Computed values

formula	symmetry	functional	N(EF) with SOC [per eV per atom]
Na2I3Br6	C2/c	r²SCAN+rVV10	0.34
Ti4AgBi	Cmmm	r2SCAN meta-GGA	0.54